DFT results

Calculations on Y2PtTe [R3m] with OFR2 yield a theoretical bandgap of 0.0 eV.

Calculations on CsVSe2 [C2/c] (spins ferromagnetic) with GGA-PBEsol yield a theoretical bandgap of 0.0 eV.

Calculations on KMgPO4 [P21] with DD-r2SCANH yield a theoretical bandgap of 9.3 eV.

Calculations on Ba3Lu2O5F2 [I4/mmm] with HSE06 yield a theoretical bandgap of 5.1 eV.

Calculations on a random substitutional alloy of Cd0.943Ge0.057Te [F-43m] with HSE06 yield a theoretical bandgap of 1.1 eV.

With HSE06, we obtain for LuBi2O4Cl [P4/mmm] a theoretical bandgap of 2.5 eV.

Calculations on Al4GeSiTe2 [I-4] with HSE06 yield a theoretical bandgap of 1.6 eV.

With HSE06, we obtain for Ag2HgIBr3 [Cm] a theoretical bandgap of 1.8 eV.

Calculations on Pt2SnSi2 [P63/mmc] with HSE06 yield a theoretical bandgap of 0.0 eV.

Calculations on RbLi2BrCl2 [Immm] with TASK yield a theoretical bandgap of 8.2 eV.

With r²SCAN, we obtain for Sc8SiTe3 [Pm] a theoretical bandgap of 0.0 eV.

Calculations on YRhO3 [Pnma] with HSE06 yield a theoretical bandgap of 2.6 eV.

With r²SCAN, we obtain for V3AuC [Pm-3m] a theoretical bandgap of 0.0 eV.

Calculations on Ba8Sb3AsH4 [I4mm] with r²SCAN yield a theoretical bandgap of 1.0 eV.

With HSE06, we obtain for LiTlReCl6 [P-31c] a theoretical bandgap of 2.8 eV.

Calculations on K5AuP2 [P63/mmc] with HSE06 yield a theoretical bandgap of 1.2 eV.

Calculations on CaSn2Te3 [Cmmm] with HSE06 yield a theoretical bandgap of 0.0 eV.

Calculations on ZnNiGeO4 [P4122] with HSE06 yield a theoretical bandgap of 3.7 eV.

With HSE06, we obtain for NaSr3Gd(PO4)3F [P-3] a theoretical bandgap of 7.3 eV.

With HSE06, we obtain for La2PdPt3Sn2 [P3m1] a theoretical bandgap of 0.0 eV.

Calculations on ZnAlSbTe [R3m] with HSE06 yield a theoretical bandgap of 2.0 eV.

Calculations on ordered MgS0.25Se0.75 [Pm-3m] (uniaxial strain ∥ [001]: -0.5%) with HSE06 yield a theoretical bandgap of 2.8 eV.

With HSE06, we obtain for InF3 [R-3c] a theoretical bandgap of 6.5 eV. In the lab, it shows a band gap of 8.2 eV.

With r²SCAN, we obtain for Ca2Au3 [P-3m1] (same cell size and shape as Ca2Cu3) a theoretical bandgap of 0.0 eV.